{"compound": "Sb3NS3", "space_group": "P6_3/m", "method": "r²SCAN+rVV10", "cell volume V (Z = 2) [Å³]": 348.7, "volume per atom [Å³]": 24.91}
{"compound": "Ba(N3)2", "space_group": "C2/m", "method": "r²SCAN", "cell volume V [Å³]": 248.5, "number of atoms in the cell": 14, "volume per atom [Å³]": 17.75}